{"formula": "intermetallic Sr2Pd4GaSn3", "sg": "P-4m2, no. 115", "xc": "r2SCAN meta-GGA", "remark": "metallic, and in good metals electrons carry most of the heat", "P-wave velocity VP [km s⁻¹]": 3.74, "transverse sound velocity [km s⁻¹]": 1.54, "mean sound velocity vm [km s⁻¹]": 1.74, "Debye temperature TD [K]": 184, "minimum lattice contribution to the thermal conductivity [W/m·K]": 0.48}